Calculated properties

Task: estimate the r2SCAN+rVV10 with HSE06 band edges result for Cr (110) on a CaWO4 (001) substrate.
Answer: Φ_Bn 1.15 eV

Q: What does r2SCAN+rVV10 with HSE06 band edges give for the TiSi (001) [Pnma]/Ga2Se3 (010) [Cc] interface (remark: this method failed a lab check: a barrier's change between two metals on one substrate)?
A: The Φ_Bn is 0.68 eV and the Φ_Bp is 1.38 eV.